Calculated properties

r2SCAN+rVV10 gives C18H15CrNO3 in P-1 a nearest neighbours (H–C) of 1.08 Å, a nearest neighbours (C–O) of 1.16 Å, a nearest neighbours (C–C) of 1.33 Å, a nearest neighbours (N–C) of 1.33 Å and a nearest neighbours (Cr–C) of 1.81 Å.